Calculated properties

TiRhAuZn (space group P4mm); r²SCAN; Zn 3d PDOS per atom integrated over occupied states 10; occupied Zn 3d band centre relative to EF -7.54 eV
Ta₄WSe₁₀ (space group Cm, monoclinic); r²SCAN+rVV10; Ta 5d PDOS per atom integrated over occupied states 3.9; W 5d PDOS per atom integrated over occupied states 5.0; occupied W 5d band centre relative to EF -2.71 eV; Se 4p PDOS per atom integrated over occupied states 4.3; occupied Se 4p band centre relative to EF -3.22 eV
Mn₂CoRhAs₂ (space group Pm, monoclinic); r²SCAN; As 4s PDOS per atom integrated over occupied states 1.6; occupied As 4s band centre relative to EF -12.72 eV; As 4p PDOS per atom integrated over occupied states 3.9; occupied As 4p band centre relative to EF -5.06 eV
monoclinic V₆C₅ (space group C2/m, monoclinic); r²SCAN; V 3d PDOS per atom integrated over occupied states 3.8; occupied V 3d band centre relative to EF -3.39 eV; C 2p PDOS per atom integrated over occupied states 3.3; occupied C 2p band centre relative to EF -4.70 eV